Calculated properties

Calculations on Ca3Cu4Ga2 intermetallic in C2/m, #12 with DFT-r2SCAN yield an abs. cross section per particle volume (small sphere in water, 400–700 nm) of 27 μm²/μm³ and an abs. cross section per particle volume (small sphere in water, 700–1350 nm) of 5.1 μm²/μm³.